formula  space group  method  remark  result
Hf2 Mn3 W1  R-3m  r2SCAN meta-GGA  metallic, and in good metals electrons carry most of the heat  ratio of bulk modulus to shear modulus 1.95; longitudinal sound velocity v$_L$ 4.80 km/s; shear sound velocity 2.65 km/s; average speed of sound 2.95 km/s; Debye characteristic temperature 352 K; κ$_{ph}$,min 0.90 W m⁻¹ K⁻¹
Cl  Cmce  rVV10  -  softest optical mode frequency at q = 0 (negative if unstable) 47.70 cm^-1